When W7Cu (C2/m) is calculated with r2SCAN+SOC, the volume of the unit cell (16 atoms) is 248.4 Å³.
When ErTiGe (P4/nmm) is calculated with DFT (r2SCAN), the volume of the unit cell (Z = 2) is 126.7 Å³.
We ran r2SCAN+U on BiCoO(AsO4) (P-1) and found that its volume of the unit cell (Z = 2) is 214.1 Å³ and its volume per atom is 13.38 Å³.
When LaYS2 (P4/mmm) is calculated with DFT (PBEsol), the volume of the unit cell (4 atoms) is 90.13 Å³.
We ran DFT (PBEsol) on GaAlInN3 (P3m1) and found that its volume of the unit cell is 60.49 Å³, its number of formula units Z is 1 and its volume per atom is 10.08 Å³.
When Al5As4Bi (I-4) is calculated with DFT (PBEsol), the volume of the unit cell (20 atoms) is 488.8 Å³.
We ran DFT (PBEsol) on Ga4Al2P3Sb2As (R3) and found that its volume of the unit cell (hexagonal axes) is 836.3 Å³, its number of atoms in the cell is 36 and its volume per atom is 23.23 Å³.
When CuAgGeS2Te (P1) is calculated with SG4, the volume of the unit cell is 132.6 Å³ and the number of atoms in the cell is 6.
When Si3C2Ge (P3m1) is calculated with PET-OMat-S (machine-learned potential), the volume of the unit cell is 78.99 Å³, the number of formula units Z is 1 and the volume per atom is 13.16 Å³.
We ran DFT (PBEsol) on Ba2PbPdO4 (I4/mmm) and found that its volume of the unit cell is 275.6 Å³, its number of atoms in the cell is 16 and its volume per atom is 17.22 Å³.
When Ag6Zn (C2/m) is calculated with MACE-MPA-0 (machine-learned potential), the volume of the unit cell (Z = 2) is 245.9 Å³ and the volume per atom is 17.57 Å³.
We ran DFT (r2SCAN) on BaMn3As3 (P63/m) and found that its volume of the unit cell (Z = 2) is 309.7 Å³.
We ran DFT-LDA on Co2PF (R3m) (remark: doubtful) and found that its volume of the unit cell (hexagonal axes, 12 atoms) is 130.2 Å³.
We ran MACE-MPA-0 (machine-learned potential) on IrSn2 (Fm-3m) and found that its volume of the unit cell (Z = 4) is 261.8 Å³ and its volume per atom is 21.81 Å³.
When Au2CdSiTe4 (I-4) is calculated with TPSSh, the volume of the unit cell is 496.3 Å³ and the number of formula units Z is 2.
We ran PET-OMAD-S (machine-learned potential) on YCu (Pm-3m) and found that its volume of the unit cell (Z = 1) is 40.14 Å³.